| crystal | symmetry | case | method | γ_surf [J/m^2] |
|---|---|---|---|---|
| (11-20) hexagonal BaSn5 surface | P6/mmm | BaSn5-terminated, with BaSn5 beneath | r²SCAN | 0.36 |
| (101) tetragonal MgBeSe2 surface | I-42d | terminated by half a plane of Se, with Mg beneath | r²SCAN | 0.65 |
| (111) orthorhombic TaW surface | Cmmm | - | r²SCAN | 3.02 |
| (100) cubic YNi4In surface | F-43m | terminated by half a plane of Y, with 2 Ni beneath | r²SCAN | 1.73 |